Simulation summary

ilmenite-type ZnSnO3 / SevenNet-l3i5+D3(BJ) (machine-learned potential) / unit cell volume (hexagonal axes): 350.2 Å³ / number of atoms in the cell: 30
Sr2ZrSnO6 [#38] / DFT-PBE / conventional cell volume (20 atoms): 284.7 Å³
TaNS [#12] / r²SCAN+D3(BJ)-ATM / unit cell volume (24 atoms): 456.6 Å³
NaRhTiO4 [#36] / DFT-r2SCAN / unit cell volume (Z = 4): 293.7 Å³
Zr2V3Sb [#194] / DFT-PBE / volume of the conventional unit cell: 216.0 Å³ / number of atoms in the cell: 12
CdZn5S4Te2 [#8] / DFT-r2SCAN / volume of the unit cell (Z = 2): 560.3 Å³
HfSH2 [#31] / DFT-r2SCAN / unit-cell volume (8 atoms): 87.65 Å³
CoMoSi4 [#65] / DFT-r2SCAN (remark: doubtful) / volume of the conventional unit cell: 154.0 Å³ / number of atoms in the cell: 12
In4Se3S2 [C2/m] / r²SCANh / cell volume: 942.1 Å³ / number of formula units Z: 4
θ-TaN [P-6m2] / WC / unit cell volume: 21.38 Å³ / number of formula units Z: 1
RbAgSe [#194] / DFT-HSE06 / unit cell volume: 182.3 Å³ / number of formula units Z: 2
Cu2CdSnPo4 [#121] / r²SCAN+rVV10 / unit-cell volume (16 atoms): 524.3 Å³ / volume per atom: 32.77 Å³
Ta3TeI6Br [#8] / HSE06+D3 / conventional cell volume (Z = 2): 643.1 Å³
Ag2PbP2 [#63] / r²SCAN+rVV10 / volume of the unit cell (Z = 4): 426.6 Å³
TaAlCSi [#160] / DFT-PBE / unit cell volume (hexagonal axes): 159.9 Å³ / number of atoms in the cell: 12
NaKAuAs [#40] / r²SCAN+SOC / unit cell volume (Z = 4): 420.5 Å³ / volume per atom: 26.28 Å³
Ca4Sb2S [#139] / DFT-HSE06 / unit cell volume (14 atoms): 433.8 Å³
Cd2ZnTe3 [P3m1] / DFT-HSE06 / cell volume V (6 atoms): 199.2 Å³
BaPd2Sn3 [#12] / DFT-r2SCAN / cell volume: 882.7 Å³ / number of formula units Z: 6
Ba3FeSn2O9 [#164] / AM05 / unit cell volume: 204.5 Å³ / number of atoms in the cell: 15
BaCoO2H [#123] / DFT-r2SCAN (remark: doubtful) / volume of the unit cell (5 atoms): 59.48 Å³ / volume per atom: 11.90 Å³
Th2Al2C3 [#58] / DFT-PBEsol / unit cell volume: 215.5 Å³ / number of formula units Z: 2
Mn4Co11Ge5 [#166] / DFT-r2SCAN / unit cell volume (hexagonal axes): 691.2 Å³ / number of formula units Z: 3
RaLa2CoS5 [I4/mcm] / DFT-r2SCAN / unit cell volume: 883.8 Å³ / number of formula units Z: 4
face-centered cubic Sb / r²SCAN+D3(BJ) / volume of the unit cell (4 atoms): 106.1 Å³
Mg3Y2O6 [#160] / DFT-r2SCAN / cell volume (hexagonal axes, Z = 3): 449.9 Å³
Zr7Au [#123] / mBEEF / unit cell volume (Z = 1): 171.9 Å³
ZrRu2Si2 [#139] / DFT-r2SCAN / volume of the conventional unit cell (Z = 2): 155.1 Å³
K2Te [Fm-3m] / DFT-PBEsol / cell volume: 524.2 Å³ / number of formula units Z: 4 / volume per atom: 43.68 Å³
Cs2CaF4 [#139] / DFT-r2SCAN / cell volume V (Z = 2): 299.9 Å³ / volume per atom: 21.42 Å³
Au2AgGa [#187] / SevenNet-l3i5 (machine-learned potential) (remark: doubtful: it relaxed to a cell whose proportions differ from the given one's by over 8%) / unit-cell volume: 72.15 Å³ / number of atoms in the cell: 4 / volume per atom: 18.04 Å³
Cs2Pt3Te2Se2 [#160] / DFT-PBE / cell volume V (hexagonal axes, 27 atoms): 958.8 Å³